- Zr3Ge2As [I-4m2]: r²SCAN volume of the conventional unit cell 463.9 Å³, number of atoms in the cell 24
- ordered Si0.5Ge0.5 [Cc]: LDA unit cell volume 494.0 Å³, number of atoms in the cell 24, volume per atom 20.58 Å³
- YGaAl2N4 [Pmm2]: optPBE-vdW cell volume V 101.2 Å³, number of formula units Z 1
- LuRh2Ge2 [I4/mmm]: r²SCAN conventional cell volume 169.9 Å³, number of formula units Z 2, volume per atom 16.99 Å³